According to DFT-r2SCAN, Ca₈Sr₃Ba₃ in C2/m, #12 (remark: metallic, and in good metals electrons carry most of the heat) has a bulk over shear modulus of 1.83, a longitudinal sound speed of 3.13 km/s, a transverse sound speed of 1.76 km/s, a mean sound speed of 1.96 km/s, a Debye temperature of 157 K and a minimum lattice thermal conductivity of 0.27 W/(m K).
According to r²SCAN+rVV10, InCs₆As₃ in P2₁/m, #11 has a bulk over shear modulus of 1.79, a longitudinal sound speed of 2.51 km/s, a transverse sound speed of 1.42 km/s, a mean sound speed of 1.58 km/s, a Debye temperature of 139 K and a minimum lattice thermal conductivity of 0.26 W/(m K).